DFT results

Calculations on HfVAsP in Imm2 with optB88-vdW (remark: another spin order may be lower) yield a total magnetic moment of 0.70 μB/formula unit.
Calculations on VFeRhPt in Pmmm with DFT-LDA (remark: doubtful) yield a total magnetic moment of 1.72 μB/formula unit.
With HSE06+D3, we obtain for chloryl fluoride in Cm a total magnetic moment of 0.00 μB/formula unit.
Calculations on YWO<sub>4</sub> in P2/c with r2SCAN meta-GGA yield a total magnetic moment of 0.00 μB/formula unit.
With DFT (PBEsol), we obtain for cubic titanium hydride a total magnetic moment of 0.00 μB/formula unit.
With r2SCAN+rVV10, we obtain for Sn6Nb5S16 in Cm a total magnetic moment of 0.00 μB/formula unit.
Calculations on BaThP2 in P63/mmc with r2SCAN meta-GGA yield a total magnetic moment of 0.00 μB/formula unit.
Calculations on VRuTe3 in R-3 with BEEF-vdW (remark: another spin order may be lower) yield a total magnetic moment of 1.66 μB/formula unit.
With PBE+U, we obtain for Gd<sub>2</sub>Au<sub>6</sub>Tl<sub>3</sub> in R-3c (remark: another spin order may be lower) a total magnetic moment of 14.61 μB/formula unit.
With DFT-LDA, we obtain for vanadium(III) oxychloride in Pmmn (remark: other calculations of this phase find no net moment) a total magnetic moment of 2.00 μB/formula unit.
With r2SCAN+rVV10, we obtain for germanium diiodide in Fddd a total magnetic moment of 0.00 μB/formula unit.
With r2SCAN+rVV10, we obtain for BaSrTaSbO6 in R3 a total magnetic moment of 0.00 μB/formula unit.
With HSE06 hybrid DFT, we obtain for LiMnFeF<sub>6</sub> in R3 a total magnetic moment of 0.00 μB/formula unit.
Calculations on La<sub>6</sub>Pd<sub>2</sub>C in P2<sub>1</sub>/c with r2SCAN meta-GGA yield a total magnetic moment of 0.00 μB/formula unit.
Calculations on HfTaV<sub>2</sub>O<sub>6</sub> in R3 with DFT (PBEsol) (remark: not the ground state; doubtful: it relaxed to a cell whose proportions differ from the given one's by over 8%) yield a total magnetic moment of 3.88 μB/formula unit.
Calculations on Mn3S2Te in P63mc with r2SCAN meta-GGA (remark: another spin order may be lower) yield a total magnetic moment of 15.00 μB/formula unit.
With r2SCAN meta-GGA, we obtain for CaTiC in P4/nmm a total magnetic moment of 0.05 μB/formula unit.
Calculations on cobalt monohydride in Fm-3m with AM05 (remark: other calculations of this phase find no net moment) yield a total magnetic moment of 1.19 μB/formula unit.
With r2SCAN meta-GGA, we obtain for Sc10Ge3As3 in P-62m a total magnetic moment of 0.00 μB/formula unit.
Calculations on α-vanadyl sulfate in P4/n with r2SCAN+U (remark: the magnetic order is undecided) yield a total magnetic moment of 1.00 μB/formula unit.
With DFT (PBEsol), we obtain for LuCo in R-3m (remark: another spin order may be lower) a total magnetic moment of 0.51 μB/formula unit.
Calculations on AgCu<sub>4</sub>CoSn<sub>2</sub> in Pmm2 with DFT (PBEsol) (remark: another spin order may be lower) yield a total magnetic moment of 0.55 μB/formula unit.
Calculations on Bi<sub>3</sub>Mo<sub>4</sub>O<sub>16</sub> in Cc with r2SCAN meta-GGA (remark: the magnetic order is undecided) yield a total magnetic moment of 0.94 μB/formula unit.
Calculations on Au<sub>2</sub>AgIn in Pmmn with r2SCAN meta-GGA yield a total magnetic moment of 0.00 μB/formula unit.